Simulation summary

Crystal	Symmetry	System	Method	Remark	Result
Co2Sn3Pb	Pn-3m	-	LDA	doubtful	DOS within ~0.4 eV of E_F 0.715 states/eV per atom
monoclinic lanthanum gold carbide LaAu3C3	P2/m, #10	-	r2SCAN	-	E_f 0.16 eV atom⁻¹
monoclinic Cd1 S1 Te5 Zn5	Cm, #8	-	r2SCAN	-	volume per atom 28.0 A^3/atom
orthorhombic Nb5Zn intermetallic	Cmmm, #65	-	r2SCAN	-	free-carrier plasma energy without interband screening 5.06 eV; lowest unscreened intraband plasma energy over electric-field directions 4.28 eV; ħω of the lowest plasmon 19.63 eV; Q_LSP (−ε′/ε″) at 633 nm 0.33; solar energy absorption of an opaque layer 34 %; visible light transmittance of a 10 nm film 17 %
rhombohedral Al5 As3 Ga2 P4	R3m, #160	+1% biaxial strain in the (10-10) plane	HSE06	-	c-axis lattice parameter 68.05 Å; density 3.399 g/cm3; mean nearest-neighbour distance 2.401 Å; minimum first-shell distance around As 2.430 Å; longest center-to-vertex distance in the As coordination polyhedron 2.474 Å; ε_⊥ (normal to the (10-10) plane) -0.605 %
triclinic silver zinc molybdenum oxide Ag2Zn2Mo3O12	P1, #1	-	HSE06	-	calculated energy gap 3.56 eV
Cs3Rb2CuSb2	R-3m	-	r²SCAN+rVV10	-	energy above the hull (EAH) 38 meV atom⁻¹; E_coh 2.19 eV atom⁻¹; density 4.35 g/cm3; formation energy E_f calculated with spin–orbit coupling (SOC) -0.477 eV atom⁻¹
cubic PdHg intermetallic	P213, #198	-	r2SCAN	-	interband part of Im ε(ω) at a photon energy of 0.5 eV 128; interband part of Im ε(ω) at a photon energy of 0.75 eV 63; interband part of Im ε(ω) at a photon energy of 1 eV 30; interband part of Im ε(ω) at a photon energy of 1.25 eV 15; interband part of Im ε(ω) at a photon energy of 1.5 eV 14; interband part of Im ε(ω) at a photon energy of 2 eV 10
orthorhombic F2 O1 Pt1	Pca21, #29	-	r2SCAN	-	NLO coefficient d_powder 17.6 pm/V; d_max for E(2ω) ∥ E(ω) 31.7 pm/V; Miller's rule coefficient Δ 0.177 pm/V
tetragonal Ca1 Ge2 Pt1 Si1	I4mm, #107	-	r2SCAN	-	N(E_F) with SOC 0.28 per eV per atom
Ta4Pd	Fmmm	-	r2SCAN	-	modulus of elasticity in shear 54.6 GPa; Young modulus 151 GPa; Poisson's ratio (μ) 0.38; density 15.9 g/cm3; bulk modulus −V(∂P/∂V) 205 GPa; universal anisotropy index A^U 1.4
tetragonal K2 O12 P4 Sr1	I-4, #82	-	r2SCAN	-	average net Bader charge per K atom 0.90 e; average net Bader charge per Sr atom 1.71 e; average net Bader charge per P atom 3.85 e; average net Bader charge per O atom -1.58 e
PtZnSb	F-43m	-	r2SCAN	-	plasma frequency 6.79 eV; rms electron group velocity at E_F 10.4 ×10⁵ m/s; ρλ 11.5 ×10⁻¹⁶ Ω m²
Cs3SbSe3	P213	-	r²SCAN+rVV10	-	second-order elastic constant C11 21.5 GPa; second-order elastic constant C12 8.4 GPa; second-order elastic constant C44 5.2 GPa
monoclinic Ca2Zn3In intermetallic	Cm, #8	-	r2SCAN	-	CIE L* 85; CIE 1976 a* coordinate -1; b* value 6; CIELAB chroma C* 6
orthorhombic Au2 K2 Mg1 Se4 Zn1	C222, #21	-	optB88-vdW	-	effective mass of electrons 0.33 m₀
monoclinic strontium silver scandium sulfide SrAgScS3	P21/m, #11	holes	HSE06+SOC	-	600 K Seebeck coefficient when doped to 1e+18 carriers per cubic centimeter 604 uV/K; 600 K Seebeck coefficient when doped to 1e+19 carriers per cubic centimeter 407 uV/K; 600 K Seebeck coefficient when doped to 1e+20 carriers per cubic centimeter 216 uV/K; 600 K Seebeck coefficient when doped to 1e+21 carriers per cubic centimeter 49 uV/K
hexagonal lanthanum cobalt telluride La2Co2Te	P63/mmc, #194	-	r2SCAN	-	free-carrier plasma energy without interband screening 2.08 eV; lowest unscreened intraband plasma energy over electric-field directions 1.23 eV; ħω of the lowest plasmon 12.79 eV; solar energy absorption of an opaque layer 57 %; visible light transmittance of a 10 nm film 31 %; spectral width of the hyperbolic regime 0.26 eV
monoclinic calcium aluminum oxide Ca11Al14O32	C2, #5	neutral O monovacancy (VO)	r2SCAN	-	vacancy-induced Δμ_tot 0.00 Bohr magnetons
NiSnCl6	P-31c	-	r²SCAN+U+rVV10	-	volume per atom 23.9 A^3/atom
tetragonal Be1 Ge1 N2	I-42d, #122	Li substitutional on Be (LiBe)	r²SCAN with HSE06 band edges	further charges may be stable	acceptor ionization energy (0/-) 0.81 eV; E_c − ε(0/-) 3.65 eV
tetragonal manganese ruthenium selenide MnRuSe2	P-4m2, #115	at 600 K	r²SCAN+rVV10	-	ω at 50% κ_ph accumulation 45 cm⁻¹; ω at 90% κ_ph accumulation 94 cm⁻¹
trigonal barium gold zinc arsenide Ba3Au2Zn2As4	P-3m1, #164	neutral As monovacancy (VAs) (3-fold site), 33-atom cell	PBEsol	doubtful	net spin magnetic moment per cell 0.333 Bohr magnetons; maximum site-projected spin moment 0.018 Bohr magnetons
orthorhombic WMnIr2 intermetallic	Pmma, #51	-	r2SCAN	-	total magnetic moment per atom 0.00 μ_B/atom
Ag2MnAsS4	I-4	-	r2SCAN	-	electric field gradient (EFG) V_zz at manganese nuclei -0.34 ×10²¹ V/m²; asymmetry parameter η of the Mn EFG tensor 0.00; absolute value of the nuclear quadrupole coupling constant of manganese 2.73 MHz; highest pure quadrupole resonance frequency of manganese 0.820 MHz; electric field gradient (EFG) V_zz at arsenic nuclei -0.38 ×10²¹ V/m²; asymmetry parameter η of the As EFG tensor 0.00
monoclinic strontium yttrium silver sulfide Sr2YAg5S6	C2/m, #12	Y monovacancy (VY)	r²SCAN with HSE06 band edges	further charges may be stable	ε(+/-) − E_v 0.46 eV; E_c − ε(+/-) 1.83 eV; ε(-/3-) − E_v 0.56 eV; E_c − ε(-/3-) 1.73 eV
tetragonal AlGaAs2(001) [zincblende (100)]/orthorhombic InGaN2(100) [wurtzite (11-20)]	-	-	r²SCAN+rVV10 with HSE06 band edges	-	ΔE_v (film relative to the substrate) 0.47 eV; ΔE_c (film relative to the substrate) 0.62 eV
monoclinic Hf1 O6 Si2(110)	C2/c, #15	O termination above HfO, from the bulk band edges	HSE06	-	surface ionization energy 8.25 eV
tetragonal Sc2RuAu intermetallic	P4/mmm, #123	Ru-99 Moessbauer spectrometry	r2SCAN	-	Ru isomer shift relative to Ru metal -0.14 mm/s; Mössbauer quadrupole coupling of ruthenium -0.55 mm/s; electric field gradient (EFG) V_zz at ruthenium nuclei -7.08 ×10²¹ V/m²; asymmetry parameter η of the Ru EFG tensor 0.00
anatase TiO2	I41/amd, #141	Al–Nb defect pair (AlTi–NbTi)	HSE06	-	ε(+/0) − E_v 0.70 eV; donor ionization energy (+/0) 2.95 eV
tetragonal Rh9Ir2Cu intermetallic	P4/mmm, #123	-	r2SCAN	-	free-carrier plasma energy without interband screening 5.78 eV; lowest unscreened intraband plasma energy over electric-field directions 4.17 eV; ħω of the lowest plasmon 8.97 eV; Q_LSP (−ε′/ε″) at 633 nm 1.0; solar energy absorption of an opaque layer 18 %; visible light transmittance of a 10 nm film 10 %
orthorhombic cadmium zinc sulfide CdZnS2	Pna21, #33	Zn antisite on the Cd site (ZnCd), in the growth that favours it most	r²SCAN with HSE06 band edges	-	E_form (E_F at midgap) 0.10 eV